Simulation summary

Calculations on cubic RhGa<sub>3</sub> in Pm-3m, cubic with optB88-vdW yield a D(E) averaged from about 0.2 eV below to about 0.2 eV above E<sub>F</sub> of 0.589 states/eV per atom.